CsTlCu2Br3Cl (P1), +2.4% biaxial strain in the (001) plane | DFT-r2SCAN | calculated smallest direct gap: 2.922 eV